Calculated properties

## In₀.₅₅Zn₀.₃₅W₀.₁O₁.₄₇₅ glass
r2SCAN with HSE06's shift results
remark: a learned potential made the glass
computed Tauc gap: 2.550 eV
refractive index at 633 nm: 2.121

## Ca₂CoPdN (P4/mmm, tetragonal)
r²SCAN results
formation energy: -0.66 eV/atom

## Y₂ZnSe (R3̄m, rhombohedral)
r²SCAN results
width of hyperbolic range: 0.00 eV
mean interband ε2 from 800 to 2500 nm: 19

## CaNi₂AsP (I4mm, tetragonal)
r²SCAN results
bulk modulus: 104 GPa

## Tl₃Cd₂SbO₆ (C2/m, monoclinic)
HSE results
computed least direct gap: 1.89 eV
computed band gap with spin-orbit coupling: 1.29 eV
computed least direct gap with spin-orbit coupling: 1.82 eV

## BaZrTeO6 (P-31c)
r²SCAN results
density: 5.15 g/cm³
energy above competing phases: 12 meV/atom
cohesive energy: 5.54 eV/atom

## monoclinic HfO2 (P21/c), F on O's site next to N on O's site
HSE results
binding energy (positive if they attract) (Fermi level at mid-gap): 0.37 eV
binding energy (positive if they attract) (Fermi level at the conduction band's bottom): 0.20 eV
binding energy (positive if they attract) (between neutral defects): 4.31 eV

## BiCdSe2I (C2/m), electrons
HSE06+SOC results
Seebeck coefficient at 300 K (doping 1e+18 per cm³): -500 μV/K
Seebeck coefficient at 300 K (doping 1e+19 per cm³): -308 μV/K
Seebeck coefficient at 300 K (doping 1e+20 per cm³): -146 μV/K
Seebeck coefficient at 300 K (doping 1e+21 per cm³): -11 μV/K

## WNi4Pt5 (P4/mmm)
r²SCAN results
bulk modulus: 243 GPa

## SrLa₂Mn₂O₇ (I4mm, tetragonal)
r2SCAN+U results
field gradient Vzz (Sr): -4.80 ×10²¹ V/m²
field gradient's asymmetry (Sr): 0.00
quadrupole coupling size (Sr): 35.4 MHz
highest NQR line (Sr): 5.90 MHz

## SrMgAl₂Sn (Imm2, orthorhombic)
r²SCAN results
interband ε2 (3 eV): 21
interband ε2 (5 eV): 4.4

## CuMgCdInTe₄ (I4̄, tetragonal)
r2SCAN+rVV10 results
volume: 31.9 Å³/atom

## Y₂H₂S (P3̄m1, trigonal)
r²SCAN results
resistivity times mean free path along worst axis: 31.7 ×10⁻¹⁶ Ω m²

## Li3CrU3S8 (R-3m)
r²SCAN results
magnetisation: 0.40 T
spin polarisation at Fermi level: 100 %

## K₃Ca₂UTe₆ (C2/m, monoclinic), at 300 K
r2SCAN+rVV10 results
frequency below which heat is carried (50%): 36 cm-1
frequency below which heat is carried (90%): 72 cm-1

## La₃Ru₈B₆ (Fmmm, orthorhombic)
r²SCAN results
shear modulus: 74 GPa
Young's modulus: 197 GPa